1. Mg4Sb2O9 in P-3c1: r²SCAN calculated spin-orbit-corrected direct band-gap energy 3.80 eV